Simulation summary

compound  space group  functional  result
GaSbTe2  #166  r2SCAN+rVV10  conventional cell volume (hexagonal axes) 345.6 Å³; number of atoms in the cell 12
ZnAs2  #98  SCAN  volume of the conventional unit cell 253.7 Å³; number of atoms in the cell 12; volume per atom 21.14 Å³
ReSTe  P63mc  PBE+D3(BJ)  volume of the unit cell 118.9 Å³; number of atoms in the cell 6
C5Bi4  #161  rVV10  unit cell volume (hexagonal axes) 1043 Å³; number of formula units Z 6
Mn2AlSi  #107  PET-OMat-S (machine-learned potential)  unit cell volume 103.9 Å³; number of formula units Z 2
Sc3As2S  #71  r²SCAN  unit cell volume (12 atoms) 235.1 Å³
PbBr2  P63mc  rev-vdW-DF2  cell volume 213.5 Å³; number of formula units Z 2
Cs2(N3)I  #127  r2SCAN+rVV10  conventional cell volume 350.6 Å³; number of atoms in the cell 12
CoGa  #198  GGA-PBEsol  unit cell volume (8 atoms) 95.52 Å³; volume per atom 11.94 Å³
TcO2  #225  MACE-MPA-0 (machine-learned potential)  unit cell volume (Z = 4) 121.8 Å³
ScRh3C  #221  SCAN  volume of the conventional unit cell 66.70 Å³; number of formula units Z 1
SrY2Si2  P4mm  PET-OMat-S (machine-learned potential)  unit cell volume 183.7 Å³; number of formula units Z 1
HfZrCS  #160  MACE-MPA-0 (machine-learned potential)  conventional cell volume (hexagonal axes, Z = 3) 184.3 Å³
B4NP2As  #6  r²SCAN  unit-cell volume 84.92 Å³; number of formula units Z 1
AgAuCrO3  C2/c  PBE+U  unit cell volume (48 atoms) 639.4 Å³
diaspore (AlO(OH))  #62  r²SCAN  unit cell volume 117.8 Å³; number of formula units Z 4; volume per atom 7.360 Å³